DFT results

- cubic In4As3P (P-43m, cubic), oxygen incorporated on the phosphorus sublattice (O(P)), in the growth that favours it most: r2SCAN+rVV10 with HSE06 band edges formation energy with Fermi level in mid gap 1.54 eV
- chalcopyrite Ga2AsP, arsenic antisite on the phosphorus site (As(P)), in the growth that favours it most: r2SCAN with HSE06 band edges formation energy with Fermi level in mid gap 0.06 eV
- tetragonal BeCdSi2P4 (I-4, tetragonal), indium incorporated on the cadmium sublattice (In(Cd)), in the growth that favours it most: r2SCAN with HSE06 band edges formation energy with Fermi level in mid gap -0.16 eV
- chalcopyrite ZnSiP2 (I-42d), Tm on Zn's site, in the growth that favours it most: r2SCAN with HSE06 band edges (remark: further charges may be stable) formation energy with Fermi level in mid gap 2.07 eV
- Al2SbAs (P-4m2), Mg on Al's site, in the growth that favours it most: r2SCAN+rVV10 with HSE06 band edges (remark: further charges may be stable) formation energy with Fermi level in mid gap 0.51 eV
- rutile TiO2 (P42/mnm), Pd on Ti's site, in the growth that favours it most: r2SCAN with HSE06 band edges (remark: further charges may be stable) formation energy with Fermi level in mid gap 1.02 eV
- wurtzite-derived Mg2PN3, interstitial magnesium (Mg(i)), in the growth that favours it most: r2SCAN with HSE06 band edges formation energy with Fermi level in mid gap 5.05 eV
- trigonal Li3HoSb2 (P-3m1, trigonal), tellurium incorporated on the antimony sublattice (Te(Sb)), in the growth that favours it most: r2SCAN with HSE06 band edges formation energy with Fermi level in mid gap 0.26 eV
- cubic MgZn7Se8 (F-43m, cubic), nitrogen incorporated on the selenium sublattice (N(Se)), site 16e at 0.13 0.13 0.13, in the growth that favours it most: r2SCAN with HSE06 band edges (remark: further charges may be stable) formation energy with Fermi level in mid gap 1.53 eV
- rhombohedral K3B6O10Br (R3m, rhombohedral), fluorine incorporated on the oxygen sublattice (F(O)), site 9b at 0.22 0.78 0.49, in the growth that favours it most: r2SCAN with HSE06 band edges formation energy with Fermi level in mid gap 1.01 eV
- La3ZnAlS7 (P63), Al vacancy, in the growth that favours it most: r2SCAN with HSE06 band edges (remark: further charges may be stable) formation energy with Fermi level in mid gap 2.54 eV
- orthorhombic Ta2Pt3Se8 (Pbam, orthorhombic), tantalum antisite on the platinum site (Ta(Pt)), site 2a at 0 0 0, in the growth that favours it most: r2SCAN with HSE06 band edges formation energy with Fermi level in mid gap 1.20 eV
- monoclinic Zn3Se2S (Cc, monoclinic), selenium vacancy defect (v(Se)), site 4a at 0.38 0.25 0.63, in the growth that favours it most: r2SCAN with HSE06 band edges (remark: further charges may be stable) formation energy with Fermi level in mid gap 2.07 eV
- orthorhombic Mg2VN3 (Cmc21, orthorhombic), interstitial vanadium, in the growth that favours it most: r2SCAN with HSE06 band edges (remark: further charges may be stable) formation energy with Fermi level in mid gap 2.02 eV
- tellurobismuthite (Bi2Te3), bismuth vacancy defect (v(Bi)), in the growth that favours it most: r2SCAN+rVV10 with HSE06 band edges formation energy with Fermi level in mid gap 0.79 eV
- rhombohedral HfS2 (R-3m, rhombohedral), lithium interstitial (Li(i)), in the growth that favours it most: r2SCAN+rVV10 with HSE06 band edges formation energy with Fermi level in mid gap -0.88 eV
- BaSi(PO4)2 (C2/m), interstitial Si, in the growth that favours it most: r2SCAN with HSE06 band edges formation energy with Fermi level in mid gap 6.73 eV
- ScAlO3 perovskite (Pnma), Sc vacancy, in the growth that favours it most: r2SCAN with HSE06 band edges formation energy with Fermi level in mid gap 0.16 eV
- orthorhombic HgZn3Te4 (Pmn21, orthorhombic), hydrogen interstitial (H(i)), in the growth that favours it most: r2SCAN+rVV10 with HSE06 band edges formation energy with Fermi level in mid gap 2.15 eV
- NbS3 (P21/c), S vacancy, site 4e at 0.38 0.16 0.59, in the growth that favours it most: r2SCAN+rVV10 with HSE06 band edges (remark: further charges may be stable) formation energy with Fermi level in mid gap 0.71 eV
- CaCrO4 (I41/amd), C on O's site, in the growth that favours it most: r2SCAN with HSE06 band edges (remark: further charges may be stable) formation energy with Fermi level in mid gap 6.58 eV
- monoclinic SrCa4O5 (C2/m, monoclinic), strontium antisite on the calcium site (Sr(Ca)), site 4i at 0.4 0 0.6, in the growth that favours it most: r2SCAN with HSE06 band edges formation energy with Fermi level in mid gap 0.18 eV
- β-HgS, silver incorporated on the mercury sublattice (Ag(Hg)), in the growth that favours it most: r2SCAN+rVV10 with HSE06 band edges formation energy with Fermi level in mid gap 0.80 eV
- Zn3O(SO4)2 (P21/m), Zn vacancy, site 2e at 0.37 0.25 0.26, in the growth that favours it most: r2SCAN with HSE06 band edges (remark: further charges may be stable) formation energy with Fermi level in mid gap 1.35 eV
- rutile MgF2, scandium incorporated on the magnesium sublattice (Sc(Mg)), in the growth that favours it most: r2SCAN with HSE06 band edges formation energy with Fermi level in mid gap -1.82 eV
- orthorhombic HfLiRbS<sub>3</sub> (Cmcm), antisite lithium on the rubidium sublattice, at the allowed chemical potentials that minimize its formation energy: r2SCAN with HSE06 band edges formation energy with Fermi level in mid gap 0.75 eV
- Sc3Ga5O12 (Ia-3d), Sc vacancy, in the growth that favours it most: r2SCAN with HSE06 band edges formation energy with Fermi level in mid gap 2.00 eV
- Be2TeSe (I-42d), N on Te's site, in the growth that favours it most: r2SCAN with HSE06 band edges formation energy with Fermi level in mid gap 1.69 eV
- orthorhombic CsYCdSe3 (Cmcm, orthorhombic), lithium incorporated on the cadmium sublattice (Li(Cd)), in the growth that favours it most: r2SCAN+rVV10 with HSE06 band edges (remark: further charges may be stable) formation energy with Fermi level in mid gap -0.37 eV
- monoclinic Sr2GaGeN (P21/m, monoclinic), boron incorporated on the germanium sublattice (B(Ge)), in the growth that favours it most: r2SCAN with HSE06 band edges (remark: further charges may be stable) formation energy with Fermi level in mid gap 3.74 eV
- CaFe2O4-type BaLa2O4, magnesium incorporated on the lanthanum sublattice (Mg(La)), site 4c at 0.07 0.25 0.89, in the growth that favours it most: r2SCAN with HSE06 band edges (remark: further charges may be stable) formation energy with Fermi level in mid gap 1.04 eV
- Ag3Sn2Si3P6 (I-43m), Sn vacancy, in the growth that favours it most: r2SCAN with HSE06 band edges (remark: further charges may be stable) formation energy with Fermi level in mid gap 0.18 eV